Simulation summary

compound	symmetry	case	method	remark	result
boron triiodide (BI3)	#176	under an applied pressure of 6 GPa	HSE06+D3	-	frequency of the lowest Γ-point optical mode (negative values denote imaginary frequencies) 49.04 cm-1
Cu2Ga2Te3S	#5	-	r2SCAN	signs depend on the cell's orientation	nonlinear optical coefficient d23 93.6 pm/V; nonlinear optical coefficient d14 89.5 pm/V; nonlinear optical coefficient d16 -81.1 pm/V; nonlinear optical coefficient d22 21.0 pm/V
PdRuMoO6	#149	-	r2SCAN	-	magnetic moment per atom 0.00 μB per atom
Mg2CdZn2O5	#166	+1.5% strain along the [1-100] axis, no transverse cell relaxation	PBEsol	-	theoretical minimum vertical band gap 1.370 eV
Cs5CuPoO2	P4/mmm	-	r²SCAN+rVV10	-	electron band mass 0.57 m₀
Gd2YMg3AuGa2	Amm2	-	r2SCAN	-	average Bader volume of Gd 20.7 Å^3; average Bader volume of Y 18.0 Å^3; average Bader volume of Mg 8.0 Å^3; average Bader volume of Au 45.8 Å^3; average Bader volume of Ga 37.9 Å^3
Rh3CuZn4	#139	-	r2SCAN	-	R(450 nm) 50 %; R(550 nm) 57 %; R(633 nm) 58 %; R(650 nm) 59 %
CoNiAl5	#160	-	RPA@PBEsol	doubtful: it includes the strain energy of another functional's geometry	formation energy -0.19 eV/atom
Na2EuGeS4	I-42m	-	r2SCAN	-	formation energy -1.31 eV/atom
Ca2ZnNAs	#123	silicon substituting for arsenic, site fraction 1/6	r2SCAN	-	substitution energy E_sub 2.25 eV
Co2FeAl(100)/NaCl(100)	-	-	r²SCAN+rVV10	this method failed a lab check: work of separation	work per unit area to separate the interface into two free surfaces 0.471 J m-2
Cs4As2O5	#8	-	r²SCAN+rVV10	-	electron density-of-states effective mass 0.95 m₀; N_c at 300 K 2.3e+19 cm⁻³; energy of the next conduction band above the lowest one 0.43 eV; effective hole mass 2.9 m₀; DOS effective mass m*_DOS (holes) 2.8 m₀; effective density of states in the valence band at 300 K 1.2e+20 cm⁻³
chalcopyrite CuBS2	-	silicon substituting for boron	r²SCAN with HSE06 band edges	-	zero-phonon line for hole capture in charge state -1 2.30 eV; Franck–Condon shift for hole capture at charge -1 0.52 eV; emission maximum assuming radiative hole capture by a center of charge -1 1.78 eV; emission FWHM at 300 K for hole capture in charge state -1 0.40 eV
Zr2Co2Au	Immm	-	AM05	doubtful: it includes the strain energy of another functional's geometry	formation energy -0.39 eV/atom
NiRu2Ga3	Cmmm	-	r2SCAN	-	R(450 nm) 47 %; R(550 nm) 49 %; R(633 nm) 50 %; R(650 nm) 50 %
La2PdSi3	Fmmm	-	r2SCAN	-	formation energy -0.98 eV/atom
W5TeO18	P-3	-	r²SCAN+U	-	clamped-ion dielectric permittivity ε(∞) 6.40; minimum optical vibrational frequency -182 cm-1; highest Γ-point phonon frequency including LO–TO splitting 1055 cm-1; largest principal refractive index 2.54; largest principal Born effective charge of W 11.34 e
Mg2MnFe2H10	#1	-	HSE06	-	theoretical bandgap energy 3.27 eV
Mn2AgSnS4	#82	-	MACE-MPA-0 (machine-learned potential)	-	formation energy -0.42 eV/atom
amorphous Al0.5Sc0.5O1.29N0.14 on GaN	-	-	r²SCAN with hybrid band edges	a learned potential made the glass	E_v(GaN) - E_v(Al0.5Sc0.5O1.29N0.14) 0.647 eV
Bi3InS6	Cm	Si substituting for Bi (site 3 of 3), 1 in 9	MS0	doubtful	total spin moment m_s of the cell 0.253 μB; largest local magnetic moment (spin contribution) 0.033 μB
AgIn3Se5	P1	-	r²SCAN+rVV10	-	electron band mass 0.13 m₀
Tb2Cu2In	#127	-	r2SCAN	-	L* 74; redness (a*) 5; color parameter b* 0.00; chroma C* 5
cadmium pyroborate (Cd2B2O5)	#2	-	r2SCAN	-	F_vib(50 K) 92 meV atom⁻¹; F_vib(100 K) 90 meV atom⁻¹; F_vib(200 K) 80 meV atom⁻¹; F_vib(298 K) 64 meV atom⁻¹; F_vib(600 K) -18 meV atom⁻¹; F_vib(1000 K) -178 meV atom⁻¹
RbBi(SeO4)2	#147	-	r2SCAN	-	electron density-of-states effective mass 0.67 m₀; N_c at 300 K 1.4e+19 cm⁻³; energy of the next conduction band above the lowest one 1.17 eV; effective hole mass 7.8 m₀; DOS effective mass m*_DOS (holes) 16 m₀; effective density of states in the valence band at 300 K 1.5e+21 cm⁻³
β-Si3N4	P63/m	C on Si's site	HSE06	C_Si(-4) can rearrange into a lower defect; some electrons of C_Si(-4) may be the host's own; C_Si(-4) may not be converged	total magnetization for charge state q = -4 0 μB
Gd2Pd2O5	P42/m	-	r2SCAN	without LO-TO splitting	maximum zone-center phonon frequency (no LO-TO splitting) 604 cm-1
Sc2AuZn	#123	-	r2SCAN	-	C11 183 GPa; C12 36.4 GPa; C13 78.7 GPa; C33 149 GPa; C44 68.5 GPa; C66 38.9 GPa
alpha-Al2O3	R-3c	Ca on Al's site next to Ti on Al's site	HSE06	-	total magnetization for charge state q = +2 2 μB; total magnetization for charge state q = +1 1 μB; total magnetization for charge state q = 0 0 μB; total magnetization for charge state q = -1 1 μB; total magnetization for charge state q = -2 2 μB
AgTaSe3	#63	-	r2SCAN	-	mass density 8.166 g/cc; mean nearest-neighbor separation 2.618 Å; lattice parameter along the a axis 3.542 Å; cell parameter along the b axis 14.70 Å; c-axis length 8.211 Å; ⟨d_NN⟩ (Ta site, 8-fold coordination) 2.701 Å
CeZnSbN	#129	-	r2SCAN	-	average Bader volume of Ce 18.8 Å^3; average Bader volume of Zn 15.7 Å^3; average Bader volume of Sb 32.9 Å^3; average Bader volume of N 13.5 Å^3
amorphous silicon calcium oxynitride (Si0.57Ca0.43O0.938N0.421)	-	-	r²SCAN+rVV10	a learned potential made the glass	ρ 2.89 g/cc